Calculated properties

Task: estimate the r2SCAN result for Ag2GaBS4 [I-4, No. 82].
Answer: K0 81 GPa

Q: What does r²SCAN+rVV10 give for SrC3 [R-3m, No. 166]?
A: The volume is 18 Å3/atom.

Q: What does PBEsol give for Al4TiGeO10 [Amm2, No. 38] (keeping the Al4HfTiO10 lattice) (remark: without LO-TO splitting)?
A: The highest optical phonon frequency at Γ is 825 cm-1.

Task: estimate the r2SCAN result for ZrFeP [Pnma, No. 62].
Answer: K0 158 GPa

Q: What does r²SCAN+rVV10 give for C14H28CuN2O12S2 [P-1, No. 2]?
A: The elastic stiffness C45 is -0.6 GPa, the elastic stiffness C46 is -0.7 GPa and the elastic stiffness C56 is 0.9 GPa.

Task: estimate the BEEF-vdW result for La3Pd4Cu4 [Immm, No. 71].
Answer: calculated E_gap 0.0 eV

Task: estimate the r2SCAN result for a self-localized electron in Ca3Ge4 [P63/m, No. 176] (remark: no self-trapped carrier was found).
Answer: self-trapping energy EST 0.00 eV

Task: estimate the r²SCAN+U result for Cs2Co3ScF12 [P-1, No. 2].
Answer: Co–F nearest-neighbor distance 1.87 Å, Sc–F nearest-neighbor distance 2.00 Å and Cs–F nearest-neighbor distance 3.09 Å

Q: What does r2SCAN give for Ca2Au3Ga4Ge [P-4m2, No. 115]?
A: The imaginary dielectric function ε2 (interband only) at 3 eV is 11 and the imaginary dielectric function ε2 (interband only) at 5 eV is 5.5.

Task: estimate the r2SCAN result for PtCuAl4 [P4/mmm, No. 123].
Answer: VLT (10 nm film) 58 %, width of the photon-energy range with hyperbolic dispersion 0.00 eV and average imaginary part of the interband relative permittivity (800–2500 nm) 27

Task: estimate the r2SCAN result for Gd3Cu3Sb4 [I-43d, No. 220] (at T = 600 K).
Answer: frequency ω at which the normalized cumulative κL of 100 nm grains reaches 50% 42 cm-1 and frequency ω at which the normalized cumulative κL of 100 nm grains reaches 90% 115 cm-1

Task: estimate the rVV10 result for Ga7AlS8 [P3m1, No. 156] (+1% strain applied along the [11-20] axis).
Answer: lowest Γ-point phonon frequency excluding acoustic modes (imaginary reported as negative) 15.25 cm-1

Task: estimate the PBEsol result for the (100) face of CsRb4F5 [C2/m, No. 12] (11.6 Å slab).
Answer: E_surf 0.4 J m-2

Task: estimate the r2SCAN result for TiPd5Ge [P4/mmm, No. 123].
Answer: intensity reflection coefficient at 450 nm 61 %, intensity reflection coefficient at 550 nm 64 %, intensity reflection coefficient at 633 nm 64 % and intensity reflection coefficient at 650 nm 63 %

Q: What does r²SCAN+rVV10 give for TmI3 [Cmcm]?
A: The theoretical density is 6.03 g/cc and the decomposition energy ΔEd (compound minus competing phases) is 65 meV atom⁻¹.
When TmI3 (trigonal, R-3) is measured, the density is 5.6 g/cm³.

Task: estimate the HSE06 result for Li4CeSm3S8 [R-3m, No. 166] (remark: 4f levels left out).
Answer: calculated E_gap 2.5 eV

Task: estimate the r²SCAN+rVV10 result for Rb4TlO3 [Cc].
Answer: ΔHf -1.1 eV/atom

Task: estimate the r2SCAN result for Ag4TeSe5 [P1, No. 1].
Answer: theoretical density 6.18 g/cc and atomisation energy per atom 2.67 eV/atom

Q: What does r2SCAN give for high-pressure clinoenstatite (MgSiO3)?
A: The Mg-projected mean phonon frequency is 324 cm-1, the Si-projected mean phonon frequency is 589 cm-1 and the O-projected mean phonon frequency is 530 cm-1.

Q: What does r²SCAN+U give for Ba2ZrWO6 [I4/mmm, No. 139] (remark: has imaginary modes; without LO-TO splitting)?
A: The highest optical phonon frequency at Γ is 793 cm-1.

Task: estimate the r2SCAN result for ZnBe3O4 [I-42m, No. 121] (at T = 600 K).
Answer: heat-carrier mean free path (median) 28 nm, median heat-carrier speed 4.5 km s⁻¹ and median lifetime of heat-carrying phonons 6.3 ps

Q: What does r2SCAN give for Ca2LaBiO6 [R-3, No. 148]?
A: The effective longitudinal optical phonon frequency is 60 meV.

Q: What does r2SCAN give for Sr2Cu(HSeO3)2(SeO3)2 [P-1, No. 2]?
A: The shear modulus of elasticity is 21.1 GPa, the elastic modulus is 53.7 GPa, the Poisson's ratio (μ) is 0.27, the theoretical density is 4.15 g/cc, the incompressibility K is 37.4 GPa and the elastic anisotropy index Aᵁ is 1.5.

Q: What does r2SCAN give for the (114) surface of NaDyW2O8 [I-4]?
A: The E_surf is 0.7 J m-2.